Calculated properties

compound & space group & functional & remark & result \\
\hline
W$_2$MoO$_9$ & P$\bar{3}$m1 & DFT (PBE) & - & cell volume V 167.6 Å³; number of atoms in the cell 12; volume per atom 13.96 Å³ \\
β-KBH$_4$ & - & optB88-vdW & - & volume of the unit cell 140.5 Å³; number of formula units Z 2 \\
RbCsMgCl$_4$ & I4mm & OFR2 & - & unit cell volume (14 atoms) 406.2 Å³ \\
C16H12N6O6 & P21/c & r²SCAN+rVV10 & - & conventional cell volume 760.0 Å³; number of formula units Z 2 \\
Ga$_4$AlAs$_5$ & R3m & PBE+D3(BJ) & - & volume of the conventional unit cell (hexagonal axes) 702.6 Å³; number of formula units Z 3 \\
Ca2RuBiO6 & Fm-3m & HSE06 hybrid DFT & - & unit-cell volume 570.0 Å³; number of formula units Z 4 \\
B1 SrO & - & SCAN & - & volume of the unit cell 137.5 Å³; number of atoms in the cell 8 \\
ScTiFe$_4$ & F$\bar{4}$3m & r2SCAN meta-GGA & doubtful & cell volume (24 atoms) 335.5 Å³; volume per atom 13.98 Å³ \\
Sr$_5$Mg$_6$Hg$_4$P$_{10}$ & C2/m & r2SCAN meta-GGA & - & unit cell volume 1176 Å³; number of atoms in the cell 50 \\
Ba2InAsO6 & Fm-3m & r2SCAN meta-GGA & - & volume of the unit cell 526.4 Å³; number of atoms in the cell 40 \\
Zr$_2$Au & I4/mcm & EAM (force field) & - & volume of the unit cell (Z = 4) 270.9 Å³; volume per atom 22.57 Å³ \\
Rh3PbGe2 & P6/mmm & r2SCAN meta-GGA & - & unit cell volume (6 atoms) 105.4 Å³; volume per atom 17.56 Å³ \\
CaCu$_2$S$_2$ & P$\bar{3}$m1 & optB86b-vdW & - & volume of the unit cell (Z = 1) 85.05 Å³ \\
quartz (SiO$_2$) & P3$_2$21 & rigid-ion Morse (force field) & - & unit cell volume 114.1 Å³; number of atoms in the cell 9 \\
AlIn & Fd$\bar{3}$m & PET-OMAD-S (machine-learned potential) & - & unit-cell volume 680.8 Å³; number of formula units Z 16 \\
ordered Mg$_{0.5}$Zn$_{0.5}$O & P$\bar{4}$m2 & DFT-LDA & - & unit cell volume 46.14 Å³; number of atoms in the cell 4 \\